NiHfF6(100) slab in Fm-3m, cubic, half a plane of F termination above NiHfF4, from the bulk band edges; r2SCAN+U; surface ionization energy: 9.4 eV
YAg(CO3)2 in C2/c, (11-1) surface, ending in O over CO, O, Ag, O and YCO2, from the bulk band edges; DFT-HSE06; surface ionization energy: 9.2 eV